At the DFT-PBEsol level, NdPt2Ge2 (space group I4/mmm) shows a unit cell volume of 186.6 Å³ and a number of atoms in the cell of 10.
According to MACE-MPA-0 (machine-learned potential), BaZrNb2O8 (space group P-3m1) has a unit cell volume (Z = 1) of 228.1 Å³ and a volume per atom of 19.01 Å³.
At the SCAN level, vacancy-ordered double perovskite Cs2SnBr6 (space group Fm-3m) shows a volume of the unit cell (Z = 4) of 1303 Å³ and a volume per atom of 36.18 Å³.
According to DFT-PBEsol, Fe7Al (space group I4/mmm) has a volume of the unit cell of 177.1 Å³ and a number of atoms in the cell of 16.
According to DFT-r2SCAN, Th2GeC (space group R-3m) has a unit cell volume (hexagonal axes) of 281.3 Å³ and a number of formula units Z of 3.
At the CHGNet 0.3.0 (machine-learned potential) level, MnZn3 (space group P6_3/mmc) shows a unit-cell volume of 113.9 Å³ and a number of formula units Z of 2.
According to DFT-r2SCAN, Zr2S3 (space group C2/m) has a volume of the conventional unit cell (20 atoms) of 410.2 Å³ and a volume per atom of 20.51 Å³.
According to PBE+D3(BJ), ZnSe (space group P4/nmm) has a volume of the unit cell (4 atoms) of 86.11 Å³ and a volume per atom of 21.53 Å³.